{"formula": "wurtzite InSb (11-20)", "case": "InSb termination above InSb", "xc": "r²SCAN+rVV10", "E_surf [J/m²]": 0.49}
{"formula": "BaCa5Zn6", "sg": "Cmmm", "xc": "r2SCAN", "unscreened plasma energy of the conduction electrons [eV]": 4.19, "minimum Drude plasma frequency over polarization directions [eV]": 3.75, "energy of the lowest plasmon mode [eV]": 9.30, "LSPR quality factor −ε′/ε″ (λ = 633 nm)": 0.47, "solar energy absorption of an opaque layer [%]": 31, "luminous transmittance T_lum for a 10 nm thin film [%]": 37}
{"formula": "NiAs-type AlP", "sg": "P63/mmc", "case": "-2.25% biaxial strain in the (11-20) plane", "xc": "PET-OMAD-S (machine-learned potential)", "strain energy per atom [meV atom⁻¹]": 9.264, "average in-plane stress (σxx + σyy)/2 (tensile > 0) [GPa]": -4.388}
{"formula": "ZnRh2Sr", "sg": "R-3m, no. 166", "xc": "r2SCAN", "DOS near EF (about ±0.2 eV) [states/eV per atom]": 0.682, "average electron speed at the Fermi level [10⁵ m/s]": 2.484, "Drude plasma energy ħω_p averaged over directions [eV]": 2.537, "Drude ħω_p (ab-plane component) [eV]": 2.985, "Drude ħω_p (c-axis component) [eV]": 1.219, "(ρλ)_avg over directions [10⁻¹⁶ Ω m²]": 24.12}
{"formula": "MgCaGe2O6", "sg": "C2/c, no. 15", "case": "holes in the valence band", "xc": "r²SCAN+SOC", "(PF/τ)_max (300 K) [×10¹⁰ W/(m K² s)]": 11, "(PF/τ)_max (600 K) [×10¹⁰ W/(m K² s)]": 17, "(PF/τ)_max (900 K) [×10¹⁰ W/(m K² s)]": 19}
{"formula": "CuAl2", "sg": "P21/m", "xc": "r2SCAN", "DOS near EF (about ±0.2 eV) [states/eV per atom]": 0.274, "Drude plasma energy ħω_p averaged over directions [eV]": 7.674, "(ρλ)_avg over directions [10⁻¹⁶ Ω m²]": 9.359}
{"formula": "CsSrSiO4H", "sg": "P21, no. 4", "xc": "r²SCANh", "volume per atom [Å^3/atom]": 17.9}
{"formula": "MgLaB3O7 (110)", "sg": "Cmme, no. 67", "case": "half a plane of BO termination above O, from the bulk band edges", "xc": "r2SCAN", "CBM depth below vacuum [eV]": 3.16}